Simulation summary

With SOGGA, we obtain for TaNbIn [I4mm] a unit cell volume (Z = 2) of 111.9 Å³. With DFT-PBEsol, we obtain for TaNb3N4 [P-6m2] a unit cell volume of 85.18 Å³, a number of formula units Z of 1 and a volume per atom of 10.65 Å³. Calculations on AgCr2Se4 [Fd-3m] with DFT-r2SCAN yield a unit cell volume (56 atoms) of 1216 Å³. Calculations on CdHg2MgTe4 [I-4] with CAM-B3LYP yield a unit cell volume (16 atoms) of 560.3 Å³. With DFT-PBEsol, we obtain for In4TiVF2Cl8 [I4/mmm] a unit cell volume of 810.3 Å³ and a number of formula units Z of 2. With DFT-r2SCAN, we obtain for MgCd3AsSe2I [P1] a unit cell volume (8 atoms) of 244.0 Å³. With DFT-r2SCAN, we obtain for CdSiI2F4 [I-4] a unit cell volume (Z = 2) of 455.8 Å³. With PBE+SOC, we obtain for Sn3SiGe4 [P3m1] a unit cell volume of 224.1 Å³ and a number of atoms in the cell of 8. With rev-vdW-DF2, we obtain for BaBOF3 [P21/c] a unit cell volume of 311.3 Å³ and a number of formula units Z of 4. Calculations on RbMnS2 [I-4m2] with DFT-PBEsol (remark: not the ground state) yield a unit cell volume (Z = 2) of 187.8 Å³. Calculations on Hf7B10N2 [P-6m2] with DFT-PBEsol yield a unit cell volume (Z = 1) of 191.7 Å³. With PBE+D3, we obtain for MgCdSi2As4 [I-4] a unit cell volume of 379.4 Å³ and a number of formula units Z of 2. Calculations on SnGe12Si3 [P3m1] with GFN1-xTB (tight binding) yield a unit cell volume (16 atoms) of 388.6 Å³. Calculations on K3La2ScTe6 [C2/m] with r2SCAN+rVV10 yield a unit cell volume of 871.2 Å³ and a number of atoms in the cell of 24. Calculations on MgHg2ZnTe4 [Pmm2] with PET-MAD-S 1.6 (machine-learned potential) yield a unit cell volume of 265.5 Å³ and a number of formula units Z of 1. Calculations on BaRh3Ge2 [P6/mmm] with optB88-vdW yield a unit cell volume (6 atoms) of 115.0 Å³ and a volume per atom of 19.17 Å³. With r2SCAN+D3(BJ), we obtain for SnH3Br [Cmc21] a unit cell volume (20 atoms) of 386.8 Å³. With PET-OMAD-S (machine-learned potential), we obtain for Cs3Rb3Bi2 [P3m1] a unit cell volume of 420.2 Å³ and a number of formula units Z of 1. With DFT-r2SCAN, we obtain for RbGe [I41/acd] a unit cell volume (Z = 32) of 2227 Å³. Calculations on Ba8PdAu2Zn [P2/m] with DFT-r2SCAN yield a unit cell volume of 590.5 Å³, a number of atoms in the cell of 12 and a volume per atom of 49.21 Å³. With DFT-PBE, we obtain for Re2O5 [C2/c] a unit cell volume (28 atoms) of 321.2 Å³. With PET-MAD-S 1.6 (machine-learned potential), we obtain for Sn5Si [P-3m1] a unit cell volume (Z = 2) of 392.8 Å³ and a volume per atom of 32.73 Å³. With SevenNet-0 (machine-learned potential), we obtain for KBiTe2 [R-3m] a unit cell volume (hexagonal axes, 12 atoms) of 457.1 Å³ and a volume per atom of 38.09 Å³. With PET-MAD-S 1.6 (machine-learned potential), we obtain for Ti5Al2C3 MAX phase a unit cell volume (hexagonal axes, Z = 3) of 396.5 Å³. Calculations on Ag4In [I4/m] with SG4 yield a unit cell volume of 175.2 Å³ and a number of atoms in the cell of 10. With DFT (LDA), we obtain for CsCu2I3 [Cmcm] a unit cell volume (Z = 4) of 748.8 Å³ and a volume per atom of 31.20 Å³. Calculations on AgMnTe2 [P21/m] with r2SCAN+rVV10 yield a unit cell volume of 208.2 Å³ and a number of formula units Z of 2. Calculations on Cs2Pd2PtSe4 [Fmmm] with DFT-PBEsol yield a unit cell volume (36 atoms) of 1022 Å³ and a volume per atom of 28.40 Å³. With DFT-r2SCAN, we obtain for La2AgAlS5 [Cmc21] a unit cell volume of 795.2 Å³ and a number of atoms in the cell of 36. Calculations on RbKNaBi [P63mc] with DFT-r2SCAN yield a unit cell volume of 333.5 Å³ and a number of formula units Z of 2. With LAK, we obtain for rock-salt TaC a unit cell volume (Z = 4) of 90.73 Å³. With CHGNet 0.3.0+D3(BJ) (machine-learned potential), we obtain for bismuthinite (Bi2S3) [Pnma] a unit cell volume (20 atoms) of 463.1 Å³.